First-principles data

## ZrPd2In (Fm-3m)
HISS results
lowest zone-centre optic mode frequency (negative when imaginary): 74.59 1/cm

## GaAlN2 (P3m1)
G0W0@r2SCAN, with spin-orbit coupling where it matters, averaged at 300 K, over all directions results
direction-averaged hole mass from G0W0: 1.68 m_e

## HfTa3Ni2 (Fmm2)
r2SCAN meta-GGA results
bare plasma frequency ω<sub>pl</sub>: 3.52 eV
root mean square (RMS) electron velocity on the Fermi surface: 2.69 ×10⁵ m/s
ρ<sub>0</sub> × λ: 11.5 ×10⁻¹⁶ Ω m²
min. plasma freq.: 3.22 eV
largest principal plasma frequency: 3.68 eV
electrical resistivity times electron mean free path (ρ·λ) for transport along the best axis: 10.4 ×10⁻¹⁶ Ω m²

## Sc4SnSbN (Cmcm)
r2SCAN meta-GGA results
magnetization M: 0.23 μ_B/atom

## TiPtS2Te2 (P3m1)
r2SCAN+SOC results
magnetization M: 0.04 μ_B/atom

## Zn3BeTe4 (P-43m), holes
HSE06 with spin–orbit coupling results
Seebeck coefficient α for a doping density of 1e+18/cm³ at 300 K: 459 μV K⁻¹
Seebeck coefficient α for a doping density of 1e+19/cm³ at 300 K: 264 μV K⁻¹
Seebeck coefficient α for a doping density of 1e+20/cm³ at 300 K: 101 μV K⁻¹
Seebeck coefficient α for a doping density of 1e+21/cm³ at 300 K: 29 μV K⁻¹

## rhombohedral CoInS<sub>2</sub> (R-3m), on the lattice of AuCoS2
HSE06 hybrid DFT results
density of states N(E) averaged over approximately E<sub>F</sub> ± 0.2 eV: 0.123 states/eV per atom

## BaAgCuF6 (P312)
r2SCAN meta-GGA results
Pugh's ductility index (B/G): 3.92
longitudinal elastic wave velocity (v<sub>l</sub>): 3.98 km s⁻¹
v<sub>t</sub>: 1.74 km s⁻¹
average sound velocity: 1.96 km s⁻¹
Debye temperature T<sub>D</sub>: 229 K
amorphous limit of the lattice thermal conductivity: 0.64 W/(m K)

## tetragonal Bi<sub>2</sub>Sr<sub>5</sub>OS (P4/mmm)
r2SCAN+rVV10 results
m*<sub>DOS</sub> (electrons): 0.34 m_e
effective DOS N<sub>c</sub> (T = 300 K): 5e+18 per cm³
energy distance from the lowest conduction band to the next: 0.06 eV
m<sub>h</sub>*: 0.30 m_e
m*<sub>DOS</sub>,h: 0.80 m_e
valence band effective density of states N<sub>v</sub> at 300 K: 1.8e+19 per cm³

## type-II clathrate germanium, Cu<sub>i</sub> defect, in the growth that favours it most
r2SCAN with HSE06 band edges results
defect formation energy at the valence band maximum (q = +1): -0.11 eV
defect formation energy at the valence band maximum (q = 0): 1.29 eV
defect formation energy at the valence band maximum (q = -1): 3.48 eV

## amorphous Sb40As26Se34
r2SCAN+rVV10 results
remark: a learned potential made the glass
dens.: 5.45 g cm⁻³

## TaFe (Pm-3m), (110) surface, 8.6 Å film
GGA-PBEsol results
surface formation energy: 2.58 J/m²

## triclinic NiBrCl<sub>2</sub> (P-1)
r2SCAN+U+rVV10 results
effective electron mass along a direction 5° from [010]: 0.35 m_e
effective electron mass at 5° to the a direction: 4.8 m_e
conduction-band effective mass normal to the (001) plane: 29 m_e

## monoclinic ScBiTl<sub>2</sub>Te<sub>4</sub> (P2/m)
r2SCAN+rVV10 shifted to the HSE06 gap results
calculated absorption edge offset above E<sub>g</sub>: 1.28 eV
absorption threshold for vertical transitions at α = 10 μm⁻¹: 2.18 eV
α<sub>dir</sub>(589 nm): 7.7 per μm
ideal PCE at 0.5 μm absorber thickness (direct transitions only): 4.9 %

## orthorhombic HgMg<sub>2</sub>S<sub>3</sub> (Fdd2)
r2SCAN meta-GGA results
second-order elastic constant C<sub>11</sub>: 90.4 GPa
second-order elastic constant C<sub>12</sub>: 34.5 GPa
second-order elastic constant C<sub>13</sub>: 52.3 GPa
second-order elastic constant C<sub>22</sub>: 90.6 GPa
second-order elastic constant C<sub>23</sub>: 52.2 GPa
second-order elastic constant C<sub>33</sub>: 73.5 GPa

## LaCo4Al (Cmmm)
r2SCAN meta-GGA results
atomic volume: 15.5 A^3/atom

## Sr3Pt4Si2 (C2/m), (010) surface, ending in Sr3Pt4Si2 over Sr3Pt4Si2
r2SCAN meta-GGA results
surface formation energy: 1.18 J/m²

## monoclinic NpMn<sub>2</sub>Na<sub>3</sub>Se<sub>6</sub> (C2/m)
r2SCAN meta-GGA results
average atomic basin volume of sodium from Bader analysis: 9.6 Å3
average atomic basin volume of manganese from Bader analysis: 12.3 Å3
average atomic basin volume of neptunium from Bader analysis: 20.0 Å3
average atomic basin volume of selenium from Bader analysis: 34.5 Å3

## cubic Zr<sub>4</sub>CuS<sub>8</sub> (F-43m)
r2SCAN meta-GGA results
DOS at E<sub>F</sub>: 0.28 per eV per atom

## orthorhombic Sn<sub>3</sub>Nb<sub>10</sub>Ge<sub>3</sub> (Fmm2)
r2SCAN meta-GGA results
ρλ figure of merit along the worst transport axis: 28.9 ×10⁻¹⁶ Ω m²

## monoclinic tin(II) tungstate (P2<sub>1</sub>/c), at 300 K
r2SCAN meta-GGA results
frequency at 50% cumulative lattice thermal conductivity: 36 1/cm
frequency at 90% cumulative lattice thermal conductivity: 263 1/cm

## orthorhombic IrAsSe (Pca2<sub>1</sub>), electron carriers
r2SCAN with spin–orbit coupling results
Seebeck coefficient α for a doping density of 1e+18/cm³ at 900 K: -625 μV K⁻¹
Seebeck coefficient α for a doping density of 1e+19/cm³ at 900 K: -430 μV K⁻¹
Seebeck coefficient α for a doping density of 1e+20/cm³ at 900 K: -247 μV K⁻¹
Seebeck coefficient α for a doping density of 1e+21/cm³ at 900 K: -140 μV K⁻¹

## Sr2Cu3O4Cl2 (I4/mmm)
r2SCAN meta-GGA results
nearest-neighbour Cu–O distance: 1.92 Å
nearest-neighbour Sr–O distance: 2.60 Å
nearest-neighbour Sr–Cl distance: 3.07 Å

## hexagonal Sn<sub>2</sub>Al<sub>3</sub>FeSc<sub>3</sub> (P-62m)
r2SCAN meta-GGA results
bare plasma frequency ω<sub>pl</sub>: 0.63 eV
root mean square (RMS) electron velocity on the Fermi surface: 1.93 ×10⁵ m/s
ρ<sub>0</sub> × λ: 285 ×10⁻¹⁶ Ω m²
min. plasma freq.: 0.56 eV
largest principal plasma frequency: 0.74 eV
electrical resistivity times electron mean free path (ρ·λ) for transport along the best axis: 205 ×10⁻¹⁶ Ω m²

## triclinic VS<sub>2</sub>F<sub>5</sub> (P1)
r2SCAN+U+rVV10 results
mass per unit volume: 2.74 g cm⁻³

## BaAu2SiSe3S (P1)
HSE06 with spin–orbit coupling results
undoped thermopower at 900 K with ∇T along the direction of best electrical conduction: 75 μV K⁻¹
intrinsic Seebeck coefficient along the second most conductive axis at 900 K: -530 μV K⁻¹
Seebeck coefficient S of the undoped material at 900 K along the principal axis of lowest conductivity: -102 μV K⁻¹

## Sr3Sc2Bi4 (C2/m)
r2SCAN+rVV10 results
3d orbital population per Sc atom (occupied states): 1.7
centroid of the occupied Sc 3d PDOS (E<sub>F</sub> = 0): -1.94 eV
6s orbital population per Bi atom (occupied states): 1.8
centroid of the occupied Bi 6s PDOS (E<sub>F</sub> = 0): -10.83 eV
6p orbital population per Bi atom (occupied states): 4.4
centroid of the occupied Bi 6p PDOS (E<sub>F</sub> = 0): -2.27 eV

## cubic lanthanum gallium garnet (Ia-3d)
r2SCAN meta-GGA results
4p orbital population per Ga atom (occupied states): 0.7
occupied Ga 4p band center relative to the valence band maximum: -2.98 eV
2p orbital population per O atom (occupied states): 4.9
occupied O 2p band center relative to the valence band maximum: -1.77 eV

## BaLa2Pt (R-3m), (11-20) surface, 4.2 Å film
HSE06 hybrid DFT results
calculated band gap: 0.00 eV

## rhombohedral AgLaSeTe (R-3m)
SevenNet-l3i5 (machine-learned potential) results
bulk modulus B<sub>0</sub>: 45 GPa

## hexagonal Al<sub>5</sub>C<sub>3</sub>N (P6<sub>3</sub>/mmc)
r2SCAN meta-GGA results
formation energy: -0.49 eV/atom

## orthorhombic Al<sub>2</sub>In<sub>2</sub>NP<sub>3</sub> (Amm2), -4.5% biaxial strain in the (001) plane
HISS results
strain energy: 37.36 meV/atom
mean in-plane stress (negative in compression): -6.958 GPa